* TiW2Nb3C3 (space group #146): vdW-DF3-opt1 volume of the conventional unit cell (hexagonal axes, 27 atoms) 354.7 Å³, volume per atom 13.14 Å³
* Zn2SeTe (space group #156): SevenNet-l3i5 (machine-learned potential) volume of the conventional unit cell 106.8 Å³, number of formula units Z 1
* WVS4 (space group #8): r²SCAN+D3(BJ) volume of the conventional unit cell (Z = 2) 208.4 Å³
* TaCo3Zn2 (space group P4/mmm): r2SCAN meta-GGA (remark: doubtful) volume of the conventional unit cell 76.74 Å³, number of atoms in the cell 6
* VNbO4 (space group #13): HSE06 hybrid DFT volume of the conventional unit cell 129.8 Å³, number of atoms in the cell 12
* Rh2Au3Zn4 (space group #164): PET-OMat-S (machine-learned potential) volume of the conventional unit cell (Z = 1) 137.5 Å³
* GaAlN2 (space group #156): DFT (PBEsol) volume of the conventional unit cell 131.2 Å³, number of formula units Z 3, volume per atom 10.93 Å³
* XeF2 (space group #225): r²SCAN+D4 volume of the conventional unit cell 239.6 Å³, number of atoms in the cell 12
* ZrZn5 (space group #10): vdW-DF3-opt1 volume of the conventional unit cell 92.03 Å³, number of atoms in the cell 6, volume per atom 15.34 Å³
* Cu2Te (space group #15): DFT (PBE) volume of the conventional unit cell (Z = 4) 299.0 Å³
* AcSnF7 (space group P21): r2SCAN meta-GGA volume of the conventional unit cell 320.2 Å³, number of atoms in the cell 18
* Pb3O4 (space group #55): r2SCAN meta-GGA volume of the conventional unit cell (14 atoms) 238.4 Å³, volume per atom 17.03 Å³
* ordered Mg0.25Zn0.75O (space group #166): DFT (PBEsol) volume of the conventional unit cell (hexagonal axes, 24 atoms) 230.8 Å³, volume per atom 9.617 Å³
* D022 TaPd3: DFT (PBE) volume of the conventional unit cell (8 atoms) 124.3 Å³
* HfZrSe2S4 (space group #6): r²SCAN+D4 volume of the conventional unit cell 174.7 Å³, number of formula units Z 1
* Co2NiSi6 (space group #139): DFT (PBE) volume of the conventional unit cell 232.6 Å³, number of atoms in the cell 18
* Pb2AlTaO6 (space group Fm-3m): r2SCAN meta-GGA volume of the conventional unit cell 483.2 Å³, number of atoms in the cell 40
* Cu2Mo4O13 (space group #2): r2SCAN meta-GGA volume of the conventional unit cell 259.7 Å³, number of formula units Z 1, volume per atom 13.67 Å³
* Li4Ho3ScTe8 (space group #166): r²SCAN+rVV10 volume of the conventional unit cell (hexagonal axes, Z = 3) 1319 Å³
* AuCuFe2Bi2 (space group #115): DFT (PBE) volume of the conventional unit cell (6 atoms) 112.4 Å³, volume per atom 18.74 Å³
* HfGe (space group Cmcm): r2SCAN meta-GGA volume of the conventional unit cell 144.9 Å³, number of formula units Z 4
* HgAu2(CN)4 (space group #12): r²SCAN+rVV10 volume of the conventional unit cell (22 atoms) 381.3 Å³
* Hf3Nb4Ag (space group #123): r2SCAN meta-GGA volume of the conventional unit cell (Z = 1) 154.9 Å³, volume per atom 19.36 Å³
* ordered NaCdGe0.5Sn0.5 (space group #187): HSE06 hybrid DFT volume of the conventional unit cell 144.1 Å³, number of atoms in the cell 6